Simulation summary

Na2YScO4 in P2/m
functional: DFT-r2SCAN
m_h* (∥ a): 1.8 m₀
hole effective mass along the b axis: 2.2 m₀
effective mass of holes along c*: 5.1 m₀